Calculated properties

At the the study of doping limits (r2SCAN+rVV10, against HSE06's band edges) level, GeInSe (R-3m) shows a p-type doping limit above the valence-band top of -0.69 eV and a n-type doping limit below the conduction-band bottom of -0.66 eV.
At the r2SCAN with spin–orbit coupling level, ordered Ga0.2Al0.8P (Imm2) shows a undoped Seebeck coefficient (900 K) of -262 μV/K.
According to GGA-PBEsol, Sr2AuSb (P4/mmm) has a lowest optical phonon at the zone centre (negative if imaginary) of 33.96 cm⁻¹.
According to r²SCAN, B2CrV (Amm2) has an energy of formation of -0.65 eV per atom.
According to r²SCAN, Mg2B2O5 (P-1) has an electron Frohlich coupling of 2.04, an electron polaron binding of 179 meV, an electron polaron mass of 0.72 m_e, a hole Frohlich coupling of 6.73 and a mean longitudinal polar phonon of 85 meV.
At the r2SCAN shifted to the HSE06 gap level, AgOPTh (P4/nmm) shows a refractive index at long wavelengths of 3.53, an electronic permittivity of 12.5, a refractive index at 589 nm of 3.95, a birefringence at long wavelengths of 0.332, a birefringence at 589 nm of 0.194 and an onset of direct absorption at 1 per μm of 0.73 eV.
According to r2SCAN+U+rVV10, MnAl2I4Br4 (C2/m) has a Curie Weiss temperature of -3.0 K.
At the r²SCAN level, AmCs2F6 (P-3m1) shows a net moment of 0.56 μB per atom.